DFT results

We ran r2SCAN on ThBa₂PoO₆ (P2₁/c) and found that its smallest principal value of the conduction-band effective mass tensor is 0.65 m_e, its maximum directional electron effective mass is 0.93 m_e, its electron effective mass for density of states calculations is 0.71 m_e, its energy separation to the next conduction band at the CBM is 0.34 eV, its minimum CB to CB+1 separation ΔE_min around the CBM is 0.28 eV and its abs(Ec↑ − Ec↓) is 0.00 eV.
We ran a calculation of effective masses (r2SCAN on HSE06's structure, without spin-orbit coupling) on InLaBaTe₃ (Imm2) and found that its smallest principal value of the conduction-band effective mass tensor is 0.41 m_e, its maximum directional electron effective mass is 2.18 m_e, its electron effective mass for density of states calculations is 1.54 m_e, its energy separation to the next conduction band at the CBM is 0.89 eV, its minimum CB to CB+1 separation ΔE_min around the CBM is 0.40 eV and its avg. mh* is 0.39 m_e.
When AuAlTe2 (Ibam) is calculated with r2SCAN+D4, the smallest principal value of the conduction-band effective mass tensor is 0.21 m_e, the maximum directional electron effective mass is 0.39 m_e, the electron effective mass for density of states calculations is 0.26 m_e, the energy separation to the next conduction band at the CBM is 1.18 eV, the minimum CB to CB+1 separation ΔE_min around the CBM is 1.07 eV and the mh* along the lightest direction is 0.20 m_e.
We ran r2SCAN on GaGeS (R3̄m) and found that its smallest principal value of the conduction-band effective mass tensor is 0.17 m_e, its maximum directional electron effective mass is 0.25 m_e, its electron effective mass for density of states calculations is 0.18 m_e, its energy separation to the next conduction band at the CBM is 1.21 eV, its minimum CB to CB+1 separation ΔE_min around the CBM is 1.11 eV and its mh* along the lightest direction is 0.26 m_e.
We ran r2SCAN on In₃TlI₄ (Pm) and found that its smallest principal value of the conduction-band effective mass tensor is 0.22 m_e, its maximum directional electron effective mass is 0.49 m_e, its electron effective mass for density of states calculations is 0.46 m_e, its energy separation to the next conduction band at the CBM is 0.85 eV, its minimum CB to CB+1 separation ΔE_min around the CBM is 0.65 eV and its mh* along the lightest direction is 0.28 m_e.